formula, space group, method, result
triclinic C16H10BrF3N2O, "P-1, #2", r2SCAN+rVV10, mean Bader basin volume (C) 8.5 Å³; mean Bader basin volume (H) 6.1 Å³; mean Bader basin volume (O) 18.5 Å³; mean Bader basin volume (N) 21.6 Å³; mean Bader basin volume (Br) 37.0 Å³; mean Bader basin volume (F) 14.8 Å³
triclinic Rh-Pt-Cu compound RhPt4Cu5, "P-1, #2", r2SCAN, mean Bader basin volume (Rh) 14.1 Å³; mean Bader basin volume (Pt) 16.8 Å³; mean Bader basin volume (Cu) 10.5 Å³
Nb2W3Mo2, C2/m, r2SCAN, mean Bader basin volume (Nb) 14.2 Å³; mean Bader basin volume (W) 17.5 Å³; mean Bader basin volume (Mo) 16.7 Å³
La2PdAu, Amm2, r2SCAN, mean Bader basin volume (La) 23.7 Å³; mean Bader basin volume (Pd) 28.8 Å³; mean Bader basin volume (Au) 30.8 Å³
Zn2FeRh3O8, R-3m, r2SCAN+U, mean Bader basin volume (Zn) 11.0 Å³; mean Bader basin volume (Fe) 7.4 Å³; mean Bader basin volume (Rh) 11.6 Å³; mean Bader basin volume (O) 11.1 Å³
CuMg2Cl6, C2/m, r2SCAN+U+rVV10, mean Bader basin volume (Cu) 10.4 Å³; mean Bader basin volume (Mg) 5.4 Å³; mean Bader basin volume (Cl) 28.8 Å³
Zn2TeSe, I-42d, r2SCAN+rVV10, mean Bader basin volume (Zn) 15.6 Å³; mean Bader basin volume (Te) 38.2 Å³; mean Bader basin volume (Se) 31.1 Å³
monoclinic Fe-Pd-Pt compound Fe2Pd4Pt3, "C2/m, #12", r2SCAN, mean Bader basin volume (Fe) 10.2 Å³; mean Bader basin volume (Pd) 14.8 Å³; mean Bader basin volume (Pt) 17.2 Å³
rhombohedral silver niobium oxide (Ag2Nb4O11), "R-3c, #167", r2SCAN, mean Bader basin volume (Ag) 19.0 Å³; mean Bader basin volume (Nb) 8.7 Å³; mean Bader basin volume (O) 12.1 Å³
CuHF3, P21/c, r2SCAN+U, mean Bader basin volume (Cu) 9.1 Å³; mean Bader basin volume (H) 0.8 Å³; mean Bader basin volume (F) 13.9 Å³
CaRu2SiC, Cmcm, r2SCAN, mean Bader basin volume (Ca) 12.2 Å³; mean Bader basin volume (Ru) 18.0 Å³; mean Bader basin volume (Si) 14.4 Å³; mean Bader basin volume (C) 13.0 Å³
4H-tin(IV) sulfide, -, r2SCAN+rVV10, mean Bader basin volume (Sn) 14.4 Å³; mean Bader basin volume (S) 27.4 Å³